With WC, we obtain for Ge1 Si1 (Imm2) a cell volume (8 atoms) of 181.3 Å³ and a volume per atom of 22.67 Å³.
With PET-MAD-S 1.6 (machine-learned potential), we obtain for Ge3 Hf3 N8 (Pm) a cell volume of 199.4 Å³ and a number of formula units Z of 1.
Calculations on Fe5Ge (P-3m1) with r²SCAN yield a cell volume of 71.82 Å³ and a number of atoms in the cell of 6.
With SevenNet-0 (machine-learned potential), we obtain for Fe1 Ni1 (Fmmm) a cell volume of 360.3 Å³ and a number of atoms in the cell of 32.
With r²SCAN, we obtain for Ir6 La4 O19 (I23) a cell volume of 744.7 Å³, a number of atoms in the cell of 58 and a volume per atom of 12.84 Å³.
Calculations on Ca3 Mo1 O5 (P21) with r²SCAN yield a cell volume (Z = 2) of 250.2 Å³ and a volume per atom of 13.90 Å³.
Calculations on Ag1 Cu1 (P4/mmm) with PET-OMat-S (machine-learned potential) yield a cell volume of 29.62 Å³, a number of atoms in the cell of 2 and a volume per atom of 14.81 Å³.
Calculations on Au1 Mn2 Zn1 (Fm-3m) with r²SCAN yield a cell volume (16 atoms) of 247.5 Å³ and a volume per atom of 15.47 Å³.
Calculations on ZnH2 (P42/mnm) with MACE-MPA-0 (machine-learned potential) yield a cell volume of 53.14 Å³, a number of formula units Z of 2 and a volume per atom of 8.857 Å³.
Calculations on Cr3 Na3 Se8 Sn1 (R-3m) with r²SCAN yield a cell volume (hexagonal axes, Z = 3) of 1013 Å³.
With AM05, we obtain for Au2 K2 S4 Sn1 (P-1) a cell volume of 511.7 Å³ and a number of formula units Z of 2.
Calculations on C6H3N3O2S (P21/c) with r2SCAN+rVV10 yield a cell volume of 646.2 Å³, a number of formula units Z of 4 and a volume per atom of 10.77 Å³.
With PET-MAD-S 1.6 (machine-learned potential), we obtain for O2 Si1 (C2/c) a cell volume of 346.4 Å³ and a number of formula units Z of 8.
Calculations on As1 Be2 P3 Si2 (C2) with r²SCAN yield a cell volume (16 atoms) of 275.5 Å³.
With HSEsol, we obtain for Au1 Os1 Ru1 Sc3 (I4/mmm) a cell volume (24 atoms) of 402.8 Å³.
Calculations on Br6 Cs2 Fe1 Sn1 (Immm) with r2SCAN+U+rVV10 yield a cell volume (20 atoms) of 676.0 Å³.